Simulation summary

Ti2RuPt5 [Pbam] was studied in r2SCAN meta-GGA, where its colour parameter L* equals 83, its CIELAB a* (+ red, − green) equals 0.00, its color parameter b* equals -5 and its chroma C* equals 5.

La3Ir2PtZn3 [P-62m] was studied in r2SCAN meta-GGA, where its colour parameter L* equals 79, its CIELAB a* (+ red, − green) equals 2, its color parameter b* equals 2 and its chroma C* equals 3.

RbCd4As3 [R-3m] was studied in r²SCAN+rVV10, where its colour parameter L* equals 64, its CIELAB a* (+ red, − green) equals 6, its color parameter b* equals -9 and its chroma C* equals 11.

Ca4RhP [P4/mmm] was studied in r2SCAN meta-GGA, where its colour parameter L* equals 67, its CIELAB a* (+ red, − green) equals -1, its color parameter b* equals 11 and its chroma C* equals 11.

Within r2SCAN meta-GGA, Pt6Cu5Si [Cmmm] is found to have a colour parameter L* of 80, a CIELAB a* (+ red, − green) of 2, a color parameter b* of 0.00 and a chroma C* of 2.

Within r2SCAN meta-GGA, HoCu4Ag [F-43m] is found to have a colour parameter L* of 82, a CIELAB a* (+ red, − green) of -5, a color parameter b* of 7 and a chroma C* of 8.

Within r²SCAN+rVV10, RhAuBi6 [R-3] is found to have a colour parameter L* of 86, a CIELAB a* (+ red, − green) of 1, a color parameter b* of 2 and a chroma C* of 2.

Within r2SCAN meta-GGA, La2Rh2Al [C2/c] is found to have a colour parameter L* of 77, a CIELAB a* (+ red, − green) of 2, a color parameter b* of -1 and a chroma C* of 2.